Simulation summary

* ordered Hg0.5Cd0.5S (space group Pmn21), point defect Sm_Hg: r²SCAN+rVV10 with HSE06 band edges (remark: 4f levels left out) (+/0) defect level above the top of the valence band 1.23 eV, (+/0) defect level below the bottom of the conduction band 0.01 eV
* SrBi2O6 (space group P-31m), point defect Sr_Bi: r²SCAN with HSE06 band edges (remark: further charges may be stable) (3+/2+) defect level above the top of the valence band 1.51 eV, (3+/2+) defect level below the bottom of the conduction band 1.26 eV, (2+/+) defect level above the top of the valence band 1.84 eV, (+/2−) defect level above the top of the valence band 2.36 eV
* brannerite-type ZnV2O6, point defect Si_V: r²SCAN with HSE06 band edges (0/−) defect level above the top of the valence band 1.28 eV, (0/−) defect level below the bottom of the conduction band 2.54 eV
* SrLaAsSe (space group R3m), point defect Y_Sr: r²SCAN+rVV10 with HSE06 band edges (+/0) defect level above the top of the valence band 1.35 eV, (+/0) defect level below the bottom of the conduction band 0.02 eV
* zircon-type YAsO4 (space group I41/amd), interstitial As: r²SCAN with HSE06 band edges (−/3−) defect level above the top of the valence band 5.17 eV, (−/3−) defect level below the bottom of the conduction band 0.94 eV
* BiRhS (space group P213), point defect Br_S: HSE06 hybrid DFT (remark: further charges may be stable) (+/0) defect level above the top of the valence band 0.94 eV, (+/0) defect level below the bottom of the conduction band 0.00 eV
* PtTeSe4 (space group C2/m), point defect Pm_Pt: r²SCAN+rVV10 with HSE06 band edges (remark: 4f levels left out) (0/−) defect level above the top of the valence band 0.01 eV, (0/−) defect level below the bottom of the conduction band 0.42 eV
* LuBi(BO3)2 (space group R-3), point defect Pb_Bi: HSE06 hybrid DFT (+/−) defect level above the top of the valence band 1.34 eV, (+/−) defect level below the bottom of the conduction band 3.91 eV
* bixbyite In2O3 (space group Ia-3), Be on In's site, site 24d at 0.28 0 0.25: DD-RSH-CAM (3+/2+) defect level above the top of the valence band 1.55 eV, (3+/2+) defect level below the bottom of the conduction band 2.14 eV, (2+/+) defect level above the top of the valence band 1.84 eV, (2+/+) defect level below the bottom of the conduction band 1.85 eV, (+/−) defect level above the top of the valence band 2.38 eV, (+/−) defect level below the bottom of the conduction band 1.32 eV
* Sc4C3 (space group I-43d), point defect Sc_i: r²SCAN with HSE06 band edges (remark: further charges may be stable) (3+/2+) defect level above the top of the valence band 0.19 eV, (3+/2+) defect level below the bottom of the conduction band 0.82 eV, (2+/+) defect level above the top of the valence band 0.41 eV, (2+/+) defect level below the bottom of the conduction band 0.60 eV, (+/0) defect level above the top of the valence band 0.90 eV, (+/0) defect level below the bottom of the conduction band 0.11 eV
* InPS4 (space group I-4), point defect S_In: r²SCAN with HSE06 band edges (3+/2+) defect level above the top of the valence band 0.00 eV, (3+/2+) defect level below the bottom of the conduction band 3.50 eV, (2+/+) defect level above the top of the valence band 0.26 eV, (2+/+) defect level below the bottom of the conduction band 3.24 eV, (0/−) defect level above the top of the valence band 1.36 eV, (0/−) defect level below the bottom of the conduction band 2.14 eV
* Ge7Si25 (space group P1), point defect B_Ge, position 1a, x/a = 0.87, y/b = 0.37, z/c = 0.75: HSE06 hybrid DFT (0/−) defect level above the top of the valence band 0.03 eV, (0/−) defect level below the bottom of the conduction band 1.03 eV
* Ca2Pt3O8 (space group R-3m), point defect Cl_O, Wyckoff 6c, x = 0, y = 0, z = 0.1: HSE06 hybrid DFT (+/0) defect level above the top of the valence band 1.12 eV, (+/0) defect level below the bottom of the conduction band 1.79 eV
* ordered In1.5Ga0.5O3 (space group Ia-3), point defect N_O: HSE06 hybrid DFT (3+/2+) defect level above the top of the valence band 1.18 eV, (3+/2+) defect level below the bottom of the conduction band 1.57 eV, (0/−) defect level above the top of the valence band 1.91 eV, (0/−) defect level below the bottom of the conduction band 0.84 eV
* CuGaOS (space group P21/c), substitutional Dy impurity at the Cu site: r²SCAN with HSE06 band edges (remark: further charges may be stable; 4f levels left out) (2+/+) defect level above the top of the valence band 1.22 eV, (2+/+) defect level below the bottom of the conduction band 0.12 eV, (+/0) defect level above the top of the valence band 1.31 eV, (+/0) defect level below the bottom of the conduction band 0.03 eV
* Sn5(BF4)F9 (space group P21/c), F vacancy, site 4e at 0.12 0.02 0.5: HSE06 hybrid DFT (remark: further charges may be stable) (+/0) defect level above the top of the valence band 3.11 eV, (+/0) defect level below the bottom of the conduction band 1.81 eV, (0/−) defect level above the top of the valence band 3.21 eV, (0/−) defect level below the bottom of the conduction band 1.71 eV
* YGaS3 (space group Ama2), point defect Va_S, site multiplicity 4, Wyckoff letter b, coordinates 0.25, 0.07, 0.71: r²SCAN+rVV10 with HSE06 band edges (2+/0) defect level above the top of the valence band 1.74 eV, (2+/0) defect level below the bottom of the conduction band 1.10 eV, (0/−) defect level above the top of the valence band 2.21 eV, (0/−) defect level below the bottom of the conduction band 0.63 eV, (−/2−) defect level above the top of the valence band 2.36 eV, (−/2−) defect level below the bottom of the conduction band 0.48 eV
* Sr2ZnSbP (space group P21/m), point defect H_i: HSE06 hybrid DFT (+/−) defect level above the top of the valence band 0.29 eV, (+/−) defect level below the bottom of the conduction band 0.71 eV
* Cu2HgSnTe4 (space group I-42m), F on Te's site: r²SCAN+rVV10 with HSE06 band edges (remark: further charges may be stable) (+/−) defect level above the top of the valence band 0.34 eV, (+/−) defect level below the bottom of the conduction band 0.04 eV
* collinsite (Ca2Mg(PO4)2·2H2O), point defect Li_Ca: HSE06 hybrid DFT (remark: further charges may be stable) (0/−) defect level above the top of the valence band 0.85 eV, (0/−) defect level below the bottom of the conduction band 6.63 eV
* 4H-SiC, point defect Cd_C, on the 2b lattice site, (x, y, z) = (1/3, 2/3, 0.44): HSE06 hybrid DFT (remark: further charges may be stable) (4+/3+) defect level above the top of the valence band 0.48 eV, (4+/3+) defect level below the bottom of the conduction band 2.67 eV, (2+/+) defect level above the top of the valence band 1.43 eV, (2+/+) defect level below the bottom of the conduction band 1.71 eV, (+/0) defect level above the top of the valence band 1.86 eV, (+/0) defect level below the bottom of the conduction band 1.28 eV
* ZnTiF6 (space group R-3), point defect Ti_i: r²SCAN with HSE06 band edges (remark: further charges may be stable) (4+/3+) defect level above the top of the valence band 3.08 eV, (4+/3+) defect level below the bottom of the conduction band 3.47 eV, (2+/+) defect level above the top of the valence band 5.29 eV, (2+/+) defect level below the bottom of the conduction band 1.25 eV
* LaAgOTe (space group P4/nmm), point defect Zr_La: DD-RSH-CAM (+/0) defect level above the top of the valence band 1.62 eV, (+/0) defect level below the bottom of the conduction band 1.08 eV, (0/−) defect level above the top of the valence band 2.22 eV, (0/−) defect level below the bottom of the conduction band 0.47 eV
* cubic Y2O3 (space group Ia-3), Zn on Y's site: HSE06 hybrid DFT (remark: the host may rearrange around Zn_Y(+1); the host may rearrange around Zn_Y(+2)) (2+/+) defect level above the top of the valence band 0.21 eV, (2+/+) defect level below the bottom of the conduction band 5.45 eV
* ZnIn2Te3Se (space group P1), point defect Fe_Zn: r²SCAN+rVV10 with HSE06 band edges (remark: further charges may be stable) (+/0) defect level above the top of the valence band 0.30 eV, (+/0) defect level below the bottom of the conduction band 1.34 eV, (0/−) defect level above the top of the valence band 1.38 eV, (0/−) defect level below the bottom of the conduction band 0.26 eV
* AgCoO2 (space group P63/mmc), point defect Va_Co: r²SCAN with HSE06 band edges (2−/3−) defect level above the top of the valence band 2.13 eV, (2−/3−) defect level below the bottom of the conduction band 0.63 eV
* akimotoite (MgSiO3), point defect Li_Mg: HSE06 hybrid DFT (remark: further charges may be stable) (+/0) defect level above the top of the valence band 0.68 eV, (+/0) defect level below the bottom of the conduction band 7.45 eV, (0/−) defect level above the top of the valence band 0.83 eV, (0/−) defect level below the bottom of the conduction band 7.31 eV
* Li3SbO4 (space group P2/c), point defect Li_Sb: r²SCAN with HSE06 band edges (+/0) defect level above the top of the valence band 1.21 eV, (+/0) defect level below the bottom of the conduction band 3.94 eV, (0/−) defect level above the top of the valence band 1.68 eV, (0/−) defect level below the bottom of the conduction band 3.46 eV, (−/2−) defect level above the top of the valence band 2.55 eV, (−/2−) defect level below the bottom of the conduction band 2.60 eV
* ordered AgIn0.5Ga0.5Te2 (space group I-4), point defect Mg_Ga: r²SCAN+rVV10 with HSE06 band edges (0/−) defect level above the top of the valence band 0.04 eV, (0/−) defect level below the bottom of the conduction band 1.09 eV
* YScSe3 (space group C2/m), point defect Zr_Y: r²SCAN+rVV10 with HSE06 band edges (+/0) defect level above the top of the valence band 1.29 eV, (+/0) defect level below the bottom of the conduction band 0.15 eV
* ZrSiO4 (space group I41/amd), (La_Zr–P_Si) defect complex: HSE06 hybrid DFT (+/0) defect level above the top of the valence band 0.26 eV, (+/0) defect level below the bottom of the conduction band 6.20 eV, (0/2−) defect level above the top of the valence band 5.80 eV, (0/2−) defect level below the bottom of the conduction band 0.65 eV
* diamond cubic Si (space group Fd-3m), (Au_Si–Ge_Si) defect complex: r2SCAN meta-GGA (+/0) defect level above the top of the valence band 0.11 eV, (0/−) defect level above the top of the valence band 0.55 eV